DFT results

monoclinic gallium(III) sulfide (space group Cc) was studied in DFT-LDA, where its cell volume (Z = 4) equals 409.0 Å³.